Fe6Ge5 in C2/m, #12 (T = 300 K) was studied in r²SCAN (remark: metallic, and in good metals electrons carry most of the heat; the lattice part leaves out scattering by electrons, so may be too high), where its lattice thermal conductivity κ_L equals 2.7 W/mK, its phonon thermal conductivity of the isotopically pure crystal equals 2.7 W/mK, its lattice thermal conductivity at a crystallite size of 100 nm equals 2.3 W/mK, its lattice thermal diffusivity equals 0.91 mm²/s, its volumetric heat capacity at constant volume equals 2.93 MJ/(m³ K) and its heat-capacity-weighted anharmonic linewidth (% of frequency) equals 2.2.